Calculated properties

RaSrI4 (space group #166) was studied in r²SCAN+rVV10, where its electron effective mass for density of states calculations equals 1.1 m0, its conduction-band effective DOS at 300 K equals 3.1e+19 per cm³, its spacing of the two lowest CBs equals 1.01 eV, its effective hole mass equals 0.80 m0, its valence-band density-of-states effective mass equals 2.6 m0 and its valence band effective density of states Nv at 300 K equals 1.1e+20 per cm³.
YFeCrO5 (space group #14) was studied in r²SCAN+U, where its magnetization equals 0.39 T.
Within r2SCAN meta-GGA, Pd3Tl2Se2 (space group #166) (remark: metallic, and in good metals electrons carry most of the heat) is found to have a ratio of bulk to shear moduli (K/G) of 2.95, a speed of longitudinal sound waves of 2.82 km s⁻¹, a shear-wave speed cs of 1.36 km s⁻¹, a Debye sound velocity vD of 1.53 km s⁻¹, a Debye temperature of 164 K and a minimum lattice thermal conductivity of 0.40 W/m·K.
Within r²SCAN+rVV10 with HSE06 band edges, MoS2 on PdSe2 (remark: this method failed a lab check: barrier for holes) is found to have a ΔEv (PdSe2 relative to MoS2) of 0.230 eV.
La6Au2O (space group P21/c) was studied in r2SCAN meta-GGA, where its E_above_hull equals 36 meV/atom, its cohesive energy equals 4.76 eV/atom, its density equals 7.76 g/cm³ and its formation energy with SOC equals -1.085 eV/atom.
Within r2SCAN meta-GGA, PrPdP (space group #194) is found to have a Vzz(P) of -2.97 ×10²¹ V/m² and an asymmetry parameter of the electric field gradient at P of 0.00.
the ZnO/Mg0.125Cd0.125Zn0.75O interface on a (0001) In0.125Ga0.875N substrate was studied in HSE06+SOC, where its ΔEc (Mg0.125Cd0.125Zn0.75O relative to ZnO) equals -0.156 eV, its computed band gap Eg of ZnO equals 2.47 eV and its computed band gap Eg of Mg0.125Cd0.125Zn0.75O equals 2.40 eV.
PaIrAl (space group P-62m) was studied in r2SCAN meta-GGA, where its heat of formation equals -0.96 eV/atom.
Within DFT (PBEsol), Sn4CdTe5 (space group #187) is found to have an atomic volume of 37.7 A^3/atom.
Cs3Pu(PO4)2 (space group #12) was studied in r2SCAN meta-GGA, where its E_above_hull equals 0.0 meV/atom, its cohesive energy equals 5.18 eV/atom, its density equals 5.35 g/cm³ and its formation energy with SOC equals -2.685 eV/atom.
CrC3N3H6S6 (space group #148) was studied in r²SCAN+rVV10, where its E_above_hull equals 84 meV/atom, its cohesive energy equals 4.12 eV/atom and its density equals 1.94 g/cm³.
ScPd12Bi3 (space group #123) was studied in r2SCAN meta-GGA, where its density of states at the Fermi level with spin-orbit coupling equals 0.51 per eV per atom.
Rb2PbP2S6 (space group #166) was studied in r²SCAN+rVV10, where its hole effective mass in the ab plane equals 0.31 m0 and its effective mass of holes in the c direction equals 0.10 m0.
Within HSE06 hybrid DFT, the (010) surface of C8H9CoNO6 (space group P-1) (ending in N over H, from the bulk band edges) is found to have a VBM depth below vacuum of 6.70 eV.
Within optB86b-vdW, NbPdSi (space group #62) is found to have a near-Fermi-level density of states (DOS, window half-width ≈ 0.4 eV) of 0.571 states/eV per atom.
Within r²SCAN+SOC, conduction-band electrons in Ba2Ti3O8 (space group #12) is found to have a thermoelectric power (TEP) at 300 K with doping of 1e+18 per cubic centimetre of -698 μV/K, a thermoelectric power (TEP) at 300 K with doping of 1e+19 per cubic centimetre of -500 μV/K, a thermoelectric power (TEP) at 300 K with doping of 1e+20 per cubic centimetre of -306 μV/K and a thermoelectric power (TEP) at 300 K with doping of 1e+21 per cubic centimetre of -129 μV/K.
A vacancy of C next to a vacancy of C in 4H-SiC (space group P63mc) was studied in r2SCAN meta-GGA, where its lowest energy found relative to the nearest-neighbour configuration for defects 4.35 Å apart in charge state 0 equals 1.72 eV and its lowest energy found relative to the nearest-neighbour configuration for defects 4.36 Å apart in charge state 0 equals 1.79 eV.
Within HSE06 hybrid DFT, AuSb2H4F16 (space group #2) is found to have a maximum magnitude of the atomic-sphere moment μ(Au) of 0.65 μ_B.
CaVO2 (space group #166) (transition: Néel) was studied in HSE06 fit to orders, where its Weiss temperature θ from exchange constants fitted to HSE06 spin-configuration energies equals -782 K.
Within DFT (PBEsol), NiAlGe (space group #216) (at 4 GPa) (remark: without LO-TO splitting) is found to have a highest optical phonon frequency at Γ of 310 1/cm.
Nb2CrPt9 (space group #123) was studied in r2SCAN meta-GGA, where its modulus of the chromium nuclear quadrupole coupling e²Qq/h equals 7.76 MHz and its highest NQR transition frequency for Cr equals 3.88 MHz.
Co2ZnC (space group #166) was studied in r2SCAN meta-GGA, where its modulus of the zinc nuclear quadrupole coupling e²Qq/h equals 23.3 MHz, its highest NQR transition frequency for Zn equals 7.00 MHz, its Vzz(C) equals 0.59 ×10²¹ V/m² and its asymmetry parameter of the electric field gradient at C equals 0.00.
Within r2SCAN meta-GGA, Sc4In5 (space group #139) is found to have a B0 of 67 GPa.
Within r²SCAN+SOC, BaSn2O3 (space group C2) is found to have a valence-band spin splitting of 7 meV and a spin splitting of the conduction band of 43 meV.
Nb2O2(SO4)3 (space group #33) was studied in r2SCAN meta-GGA, where its E_above_hull equals 0.0 meV/atom, its cohesive energy equals 5.11 eV/atom and its density equals 3.27 g/cm³.
Within r2SCAN meta-GGA, a random alloy of Y0.933Ni0.067N (space group Fm-3m) is found to have a mean first-shell distance R for Y–N pairs of 2.43 Å and a mean first-shell distance R for Ni–N pairs of 2.43 Å.
Within r²SCAN+U+rVV10, LiMo2O4 (space group #74) is found to have a density of 5.32 g/cm³ and an E_compound − E_competing phases of 45 meV/atom.
Within r2SCAN meta-GGA, SrB12H12 (space group P31c) is found to have a vibrational free energy at 50 K of 189 meV/atom, a vibrational free energy at 100 K of 189 meV/atom, a vibrational free energy at 200 K of 185 meV/atom, a vibrational free energy at 298 K of 179 meV/atom, a vibrational free energy at 600 K of 143 meV/atom and a vibrational free energy at 1000 K of 56 meV/atom.
Ir-193 Moessbauer spectrometry of La2Ir4AlSi3 (space group #115) was studied in r2SCAN meta-GGA, where its average isomer shift relative to Ir metal equals 0.69 mm/s.
Within r²SCAN+rVV10, C16H15AgClN3 (space group #2) is found to have a shortest C–H bond length of 1.08 Å, a shortest N–N distance of 1.31 Å, a shortest C–N bond length of 1.34 Å, a shortest C–C distance of 1.38 Å, a shortest Ag–C bond length of 2.07 Å and a shortest Ag–Cl bond length of 2.36 Å.
Ca4Rh3H12 (space group #229) was studied in r2SCAN meta-GGA, where its interband ε2 averaged over 800–2500 nm equals 5.5.
Conduction-band electrons in δ-germanium disulphide was studied in r²SCAN+SOC, where its maximum PF/τ at 300 K with a Seebeck coefficient of at least 100 μV/K in magnitude equals 5.0 ×10¹⁰ W/(m K² s).